{"formula": "AuPt7", "sg": "Fm-3m", "xc": "r²SCAN", "elastic stiffness C11 [GPa]": 301, "elastic stiffness C12 [GPa]": 233, "elastic stiffness C44 [GPa]": 72.9}
{"formula": "In2AuMg2", "sg": "I4/mmm", "xc": "r²SCAN", "Au 5d partial density of states at the Fermi level per eV per Au atom": 0.048, "In 5s partial density of states at the Fermi level per eV per In atom": 0.11, "In 5p partial density of states at the Fermi level per eV per In atom": 0.36}